Calculated properties

intermetallic Au2In7Sn (P1) / GGA-PBEsol / mean atomic volume: 24.3 Å^3/atom
In2ZrSe3 (P21/m) / G0W0@r2SCAN / bandgap calculated with G0W0: 0.58 eV
CaLaCuSeS2 (Cmcm) / r²SCAN / dE_g/dP: 14.0 meV/GPa / computed band gap volume deformation potential: -0.66 eV / computed direct-gap volume deformation potential aV: -0.83 eV / hydrostatic bulk modulus: 47.3 GPa
Sr5Ca3Mn3Ti5O24 (P1) / r2SCAN+U / magnetic moment per atom: 0.07 μB/atom
intermetallic Rh2CoAl3 (P4/mmm), (110) surface, film thickness 8.3 Å / r²SCAN (remark: doubtful) / surface energy: 2.13 J/m²
stannite Ag2CdSnSe4, (110) in-plane biaxial strain of +4.5%, no out-of-plane cell relaxation / r²SCAN / energy difference ΔE with respect to the unstrained lattice: 35.57 meV/atom / average in-plane stress (σxx + σyy)/2 (tensile > 0): 4.069 GPa
AlGaN2(100) [wurtzite (11-20)] covered by titanium dioxide (101) (I41/amd), lattice match 2 / r2SCAN+rVV10 with HSE06 band edges / valence band discontinuity ΔEv (positive if higher in TiO2): -1.86 eV / conduction band discontinuity ΔEc (positive if higher in TiO2): -2.66 eV
MgTe (P42/mnm) / an optimally tuned hybrid (PBE-based, with a spin-orbit correction) / computed smallest vertical gap minus fundamental gap at the optimally tuned hybrid level: 0.00 eV
thorium tetrachloride (001) on monoclinic gallium oxide (100) / r2SCAN+rVV10 / work of separation per unit area: 0.423 J/m² / minimum distance across the interface d_min: 2.45 Å / dipole potential step across the interface: 0.454 eV
Mg2Ag2In, (100) film, about 8 Å thick (on the ordered crystal's own axes), with Hg for the outermost Ag / GGA-PBEsol / work function: 4.01 eV
Ag2MnGaS4 (I-4) / r²SCAN / mean atomic volume: 21.6 Å^3/atom
MgRhPuO6 (magnesium rhodium plutonium oxide) (P-31c) / r2SCAN+U / mean atomic volume: 11.6 Å^3/atom